DFT results

Y$_{3}$Ni$_{2}$Al$_{7}$ (No. 166)
functional: r2SCAN meta-GGA
conventional cell volume (hexagonal axes, Z = 3): 645.8 Å³

Ir$_{6}$SiGe (No. 121)
functional: PET-MAD-S 1.6 (machine-learned potential)
unit cell volume (16 atoms): 223.3 Å³

Nb5B3 (I4/mcm)
functional: r2SCAN meta-GGA
cell volume: 425.3 Å³
number of formula units Z: 4

RhNiCuAl$_{3}$ (No. 99)
functional: HSE06 hybrid DFT
cell volume V (6 atoms): 76.09 Å³